DFT results

Q: What does r2SCAN+rVV10 give for TlGa₂VSe₆ (No. 1)?
A: The unit cell volume (10 atoms) is 264.1 Å³.

Q: What does rigid-ion Morse (force field) give for coesite (SiO2) (C2/c)?
A: The unit cell volume is 554.6 Å³, the number of atoms in the cell is 48 and the volume per atom is 11.55 Å³.

Q: What does r²SCAN give for NiAs-type PtBi?
A: The unit cell volume is 92.15 Å³, the number of formula units Z is 2 and the volume per atom is 23.04 Å³.

Q: What does r2SCAN+rVV10 give for C38H16Cl8O4S4 (P-1)?
A: The unit cell volume is 875.7 Å³ and the number of formula units Z is 1.